HSE06 gives trigonal lithium hexafluorozirconate a cell volume V (Z = 1) of 100.5 Å³.
PET-OMat-S (machine-learned potential) predicts that tetragonal BeCd3O4 (beryllium cadmium oxide) [I-42m] has a unit-cell volume (Z = 2) of 219.4 Å³.
SevenNet-l3i5 (machine-learned potential) gives hexagonal intermetallic TaZn3 [P6_3/mmc] a unit cell volume of 244.2 Å³ and a number of formula units Z of 4.
PBEsol predicts that rhombohedral AgCl3 (silver chloride) [R-3m] has a conventional cell volume (hexagonal axes, Z = 3) of 304.9 Å³.
PBEsol predicts that orthorhombic TaFeCo2As2 (tantalum iron cobalt arsenide) [Pmc2_1] has a cell volume of 154.7 Å³ and a number of atoms in the cell of 12.
SevenNet-l3i5 (machine-learned potential) gives SnPb2O6 [C2/m] a unit cell volume (18 atoms) of 262.0 Å³.
r2SCAN predicts that tetragonal Ti2CrNiIr2Al2 [P-4m2] has a unit cell volume (Z = 1) of 109.8 Å³ and a volume per atom of 13.73 Å³.
HSE12 predicts that tetragonal Y2RePt3Si4 (yttrium rhenium platinum silicide) [P-4m2] has a volume of the unit cell of 169.2 Å³ and a number of atoms in the cell of 10.
r2SCAN gives MgGa2GeN4 [I-42m] a conventional cell volume of 184.5 Å³ and a number of formula units Z of 2.
r2SCAN gives rhombohedral Na3PaNp3S8 (sodium protactinium neptunium sulfide) [R-3m] a cell volume (hexagonal axes) of 1159 Å³ and a number of formula units Z of 3.
PET-OMat-S (machine-learned potential) predicts that tetragonal Sr2TiNbO6 (strontium titanium niobium oxide) [P4/mmm] has a unit cell volume of 130.2 Å³ and a number of atoms in the cell of 10.
r²SCAN+rVV10 gives rhombohedral Ag3FeI6 (silver iron iodide) [R-3] a cell volume (hexagonal axes) of 919.5 Å³ and a number of formula units Z of 3.
r2SCAN predicts that monoclinic YAu3Si2 (yttrium gold silicide) [C2/m] has a volume of the unit cell (Z = 4) of 453.4 Å³.
r2SCAN gives tetragonal intermetallic La2CuAl7 [P-4m2] a unit-cell volume (10 atoms) of 205.1 Å³.
r2SCAN predicts that monoclinic PbZn(SCN)4 [C2] has a volume of the conventional unit cell of 607.0 Å³ and a number of atoms in the cell of 28.
SevenNet-l3i5 (machine-learned potential) predicts that monoclinic GaPV2O8 [C2/m] has a unit cell volume (Z = 2) of 271.0 Å³.
r2SCAN predicts that La10In3Sn3 [P-62m] has a volume of the conventional unit cell of 558.4 Å³ and a number of atoms in the cell of 16.
HSE06 predicts that trigonal CuMg4AsS3 [P3m1] has a unit cell volume of 197.0 Å³, a number of formula units Z of 1 and a volume per atom of 21.89 Å³.
r²SCAN+U predicts that Li2Ni3TiO8 [P212121] has a unit cell volume of 539.3 Å³, a number of atoms in the cell of 56 and a volume per atom of 9.630 Å³.
r2SCAN predicts that monoclinic Y5SiTe5 [C2/m] has a unit cell volume of 683.5 Å³ and a number of formula units Z of 2.
r2SCAN predicts that RbTlO2 [I-42d] has a conventional cell volume (16 atoms) of 320.8 Å³ and a volume per atom of 20.05 Å³.
PET-OMat-S (machine-learned potential) gives tetragonal Nb2VC3 (niobium vanadium carbide) [P4/mmm] a cell volume V of 129.0 Å³, a number of atoms in the cell of 12 and a volume per atom of 10.75 Å³.
PET-MAD-S 1.6 (machine-learned potential) predicts that Al3As2Sb [P3m1] has a unit cell volume (6 atoms) of 150.3 Å³.
PBE predicts that cubic silver oxide (Ag2O) [Fm-3m] has a conventional cell volume (12 atoms) of 193.8 Å³.